{"formula": "MgNiAl6V8O32", "sg": "P1", "xc": "hybrid DFT (HSE06)", "calculated band-gap energy [eV]": 2.48}
{"formula": "CaZrO3(010) [Pnma]/Cu(100) [Fm-3m] interface", "xc": "r2SCAN+rVV10", "remark": "an idealized interface; this method failed its lab check", "ion-clamped inverse interfacial capacitance Ci⁻¹ [m²/F]": -0.9, "interface contribution to EOT (frozen ions) [Å]": -0.3}
{"formula": "BiAmV2O8", "sg": "I-4m2", "xc": "DFT (r2SCAN)", "cell volume per atom [Å^3/atom]": 14.3}
{"formula": "ordered Cd0.2Zn0.8Te", "sg": "I-4", "xc": "r2SCAN+rVV10", "cell volume per atom [Å^3/atom]": 29.3}